{"compound": "hexagonal Ba3CrN3", "space_group": "No. 176", "method": "HSE06+SOC", "300 K intrinsic carrier concentration [cm^-3]": 1.1e+20, "600 K intrinsic carrier concentration [cm^-3]": 1.7e+20, "900 K intrinsic carrier concentration [cm^-3]": 2.4e+20}
{"compound": "hexagonal Al2LaPd4Y", "space_group": "No. 187", "method": "DFT (r2SCAN)", "bandwidth of hyperbolic dispersion [eV]": 0.00, "mean imaginary dielectric constant ε₂ due to interband transitions at wavelengths of 800 to 2500 nm": 31}
{"compound": "orthorhombic GeMg2O4Pb", "space_group": "No. 25", "method": "rev-vdW-DF2", "remark": "doubtful: the gap is so narrow that the bands may be inverted", "harmonic mean of the directional hole effective masses [m_e]": 0.994}
{"compound": "β-Ta2N(0001)/C15 PrMg2(111)", "method": "r2SCAN+rVV10", "work of separation per unit area [J m-2]": 2.80, "d_min (film–substrate) [Å]": 2.12, "work function difference (Ta2N minus PrMg2) [eV]": 0.96}
{"compound": "PtSi3P2", "space_group": "P1", "system": "(20-3) surface, ending in PtSi2P over SiP, from the bulk band edges", "method": "DFT (r2SCAN)", "E_vac − E_CBM [eV]": 4.47}
{"compound": "tetragonal Eu2H6Ni", "space_group": "No. 139", "method": "DFT (r2SCAN)", "σ_abs/V for a small spherical nanoparticle in water at λ = 400–700 nm [μm²/μm³]": 13, "σ_abs/V for a small spherical nanoparticle in water at λ = 700–1350 nm [μm²/μm³]": 24}
{"compound": "trigonal AsGa3P2", "space_group": "No. 156", "system": "neutral interstitial Ga (Ga_i), 48-atom cell, from the pure elements", "method": "MACE-MPA-0+D3(BJ) (machine-learned potential)", "defect formation enthalpy ΔHf [eV]": 1.87}
{"compound": "trigonal CdF6RbY", "space_group": "No. 149", "method": "TM", "remark": "doubtful: it includes the strain energy of another functional's geometry", "formation enthalpy [eV/atom]": -3.19}
{"compound": "monoclinic HfN2SeTh", "space_group": "No. 11", "method": "r2SCAN shifted to the HSE06 gap", "real part of the refractive index at 589 nm with the electric field 12° off the a axis": 2.60, "n (E ∥ b, λ = 589 nm)": 2.69, "refractive index at 39° from [001] at a wavelength of 589 nm": 2.76}
{"compound": "Sc4P3Bi", "space_group": "Pm-3m", "method": "Hartree-Fock", "calculated smallest valence-to-conduction band gap at the same k-point [eV]": 4.384}
{"compound": "IrCuZn3", "space_group": "C2/m", "method": "DFT (r2SCAN)", "calculated electronic band gap [eV]": 0.00}
{"compound": "tetragonal HfTiZnZr", "space_group": "No. 99", "method": "DFT (r2SCAN)", "lightness (L*)": 79, "color coordinate a*": 5, "CIELAB b*": 10, "metric chroma C*ab": 11}
{"compound": "Au4Ag2ZnCd", "space_group": "I4/mmm", "system": "+1% uniaxial strain along [110]", "method": "PET-MAD-S 1.6 (machine-learned potential)", "lowest Γ-point phonon frequency excluding acoustic modes (imaginary reported as negative) [cm⁻¹]": 49.03}
{"compound": "Zr5Si3 on Si(110), with segregated Y", "method": "DFT (r2SCAN)", "interfacial energy γ [J m-2]": 0.32}
{"compound": "TiO2(101) (anatase structure)/Au(001) interface", "method": "r2SCAN+rVV10", "remark": "this method failed a lab check: a work of adhesion's change between two substrates", "interface separation energy [J m-2]": 0.56, "effective work of adhesion min(W_sep, 2γ_metal) [J m-2]": 0.56, "contact angle θ [°]": 127, "observed": "Au on TiO2: work of adhesion 0.54 J/m² ((110) face, solid metal particles, ultrahigh vacuum, GISAXS particle shape)"}
{"compound": "hexagonal Ca3Mg", "space_group": "No. 194", "method": "DFT-PBEsol", "compression modulus [GPa]": 21}